First-principles data

According to r2SCAN, Ag3PtRh3O8 (C2/m) has a minimum platinum–oxygen bond distance d_min of 2.03 Å, a minimum rhodium–oxygen bond distance d_min of 2.04 Å and a minimum silver–oxygen bond distance d_min of 2.09 Å.